Simulation summary

- Ir$_3$Co$_2$Ti$_3$ in P$\bar{6}$2m: r²SCAN lowest zone-centre optic mode frequency (negative when imaginary) 86.20 cm^-1
- RbFr$_2$H$_3$ in I4/mmm: SG4 lowest zone-centre optic mode frequency (negative when imaginary) 24.90 cm^-1
- Fe$_2$PbS$_4$ in I4/m: r²SCAN lowest zone-centre optic mode frequency (negative when imaginary) -57.75 cm^-1
- YLaCa$_2$ in P4mm: GGA-PBEsol lowest zone-centre optic mode frequency (negative when imaginary) 75.97 cm^-1, basal-plane resistivity due to electron-phonon scattering at 300 K 111.5 μΩ·cm, c-axis electron-phonon resistivity at 300 K 89.99 μΩ·cm, λ 1.013, electron mean free path λ (300 K) 2.934 nm
- CuHSe in P$\bar{1}$: rVV10 lowest zone-centre optic mode frequency (negative when imaginary) -123.8 cm^-1
- ordered Mg$_{0.75}$Hg$_{0.25}$Te in P$\bar{4}$3m: HSE lowest zone-centre optic mode frequency (negative when imaginary) 35.62 cm^-1
- Rh5Sn in Cmmm: r²SCAN lowest zone-centre optic mode frequency (negative when imaginary) 116.9 cm^-1
- Ga$_2$C in P6$_3$/mmc: GGA-PBEsol lowest zone-centre optic mode frequency (negative when imaginary) 62.61 cm^-1
- BiGaF6 in R-3: r2SCAN+D3(BJ)-ATM lowest zone-centre optic mode frequency (negative when imaginary) 105.3 cm^-1, average high-frequency dielectric constant 2.594, orientationally averaged refractive index in the long-wavelength limit 1.611, signed birefringence (n$_ε$ − n$_ω$) 0.020
- ZnY$_2$GeN$_4$ in I$\bar{4}$: HSE lowest zone-centre optic mode frequency (negative when imaginary) 158.2 cm^-1
- CrNb$_5$ in P4/mmm: r²SCAN lowest zone-centre optic mode frequency (negative when imaginary) 30.27 cm^-1
- Ge4S7O in P1: MACE-MPA-0 (machine-learned potential) lowest zone-centre optic mode frequency (negative when imaginary) 42.62 cm^-1